Computed values

Calculations on BaNi2P4 (Fddd) with DFT-r2SCAN yield a total spin moment of 0.00 μB per formula unit.
With DFT-r2SCAN, we obtain for A15 Mo3Sn (Pm-3n) a total spin moment of 0.00 μB per formula unit.
With r²SCAN+D4, we obtain for AgAlP2S6 (C2) a total spin moment of 0.00 μB per formula unit.
With r²SCAN+rVV10, we obtain for V-phase Sc2AlSi2 a total spin moment of 0.00 μB per formula unit.
Calculations on rhombohedral bismuth ferrite with HSE06+D3 yield a total spin moment of 0.00 μB per formula unit.
With DFT-HSE06, we obtain for RuCo2Ir2ZnGa2 (P4mm) (remark: another spin order may be lower) a total spin moment of 4.96 μB per formula unit.
Calculations on Ta2NbCo3Ge3 (Ima2) with DFT-PBE (remark: another spin order may be lower) yield a total spin moment of 1.67 μB per formula unit.
Calculations on LaPdBi (P-4m2) with r²SCAN+rVV10 yield a total spin moment of 0.00 μB per formula unit.
Calculations on rock-salt europium selenide (Fm-3m) with DFT-PBE yield a total spin moment of 7.0 μB per formula unit.
With DFT-PBEsol, we obtain for RhCo (C2/m) (remark: doubtful; another spin order may be lower) a total spin moment of 1.71 μB per formula unit.
With DFT-r2SCAN, we obtain for SrGa2B2O7 (Cmcm) a total spin moment of 0.00 μB per formula unit.
With DFT-r2SCAN, we obtain for LiCaP (Pnma) a total spin moment of 0.00 μB per formula unit.
Calculations on BaFeGeO6 (P312) with TASK (remark: another spin order may be lower) yield a total spin moment of 2.00 μB per formula unit.
Calculations on MgGaVO4 (Imma) with r²SCAN+U yield a total spin moment of 0.00 μB per formula unit.
With DFT-r2SCAN, we obtain for La4NiN (Cmcm) a total spin moment of 0.29 μB per formula unit.
With r²SCAN+rVV10, we obtain for SbSiTe4 (P63/mmc) a total spin moment of 0.00 μB per formula unit.